Computed values

[DFT (r2SCAN)] Y6BeI12 (space group Pm) (remark: the magnetic order is undecided): net magnetic moment = 4.00 μB per formula unit
[r2SCAN+rVV10] RaBaPt (space group F-43m, no. 216): magnetic moment = 0.00 μB/formula unit
[DFT (PBEsol)] Li2VSiO5 (space group P4/nmm): total spin moment = 0.00 μB per formula unit
[DFT (r2SCAN)] CaPd₂Al₂ (space group I4/mmm, no. 139): net magnetic moment = 0.00 μB/formula unit